DFT results

## SrSn3S4 (space group Pm, monoclinic)
an independent-particle absorption spectrum (r2SCAN, shifted to HSE06's gap) results
theoretical absorption onset relative to the band gap: 0.03 eV